Simulation summary

With r²SCAN+rVV10, we obtain for C<sub>9</sub>H<sub>10</sub>NO<sub>9</sub>Tb in No. 2 a principal EFG component V<sub>zz</sub> at the N site of -4.02 ×10²¹ V/m², an EFG asymmetry parameter η at the N site of 0.54, an unsigned quadrupole coupling constant (QCC) of N of 1.99 MHz and a frequency of the uppermost N NQR line of 1.76 MHz. Calculations on Zr<sub>3</sub>Al<sub>2</sub>N in No. 213 with r2SCAN meta-GGA yield a crystallographic density D<sub>x</sub> of 5.64 g/cm^3, an energy relative to the most stable decomposition products of 55 meV per atom, an E<sub>coh</sub> of 5.81 eV/atom and a density of states at the Fermi level of 0.45 per eV per atom. Calculations on Ga<sub>4</sub>Cr<sub>2</sub>O<sub>9</sub> in No. 165 (temp. 600 K) with r²SCAN+U yield a lattice contribution to the thermal conductivity of 6.4 W m-1 K-1, a lattice contribution to thermal conductivity in the isotopically pure limit of 6.5 W m-1 K-1, a polycrystalline lattice thermal conductivity (100 nm grain size) of 4.5 W m-1 K-1, a phonon thermal diffusivity of 1.6 mm²/s, a volumetric heat capacity at constant volume of 3.92 MJ/(m³ K) and a mode-heat-capacity-weighted average anharmonic linewidth as a percentage of frequency of 3.2. With r2SCAN meta-GGA, we obtain for a (110)-oriented surface of kesterite Cu<sub>2</sub>ZnGeSe<sub>4</sub> (outermost layer CuGeSe<sub>2</sub>, subsurface CuZnSe<sub>2</sub>, from the bulk band edges) a surface ionization potential (IP) of 5.15 eV. With r²SCAN with spin–orbit coupling, we obtain for C14H24FeKN8 in I4/m a magnetic anisotropy constant K of -0.031 MJ/m³ and a magnetic anisotropy ΔE of -0.087 meV per magnetic atom. With r2SCAN meta-GGA, we obtain for Mg6Ni2Ga in Immm an avg. Bader charge (Mg) of 1.41 e, an avg. Bader charge (Ni) of -3.03 e and an avg. Bader charge (Ga) of -2.38 e. With r2SCAN meta-GGA, we obtain for CaCuGa in No. 12 an atomic volume of 19.5 Å3/atom. Calculations on Ni-site Al (Al<sub>Ni</sub>) (site 6 of 8) in MnFe<sub>3</sub>Co<sub>4</sub>Ni<sub>8</sub> in No. 25 (12.5% Al doping) with r2SCAN meta-GGA (remark: doubtful: it relaxed to a cell whose proportions differ from the given one's by over 8%) yield a DOS within ~0.4 eV of E<sub>F</sub> of 0.575 states/eV per atom, a spin polarization near the Fermi level of -46.64 %, a total magnetic moment per cell of 23.44 μB and a maximum local spin moment of 3.616 μB.